Simulation summary

HSE06 hybrid DFT run on TiNbMoSi (P4mm) finished: bulk modulus B = 197 GPa
r2SCAN meta-GGA run on Sr₂Bi₂Ti₂OF₂ (No. 139) finished: bulk modulus B = 68 GPa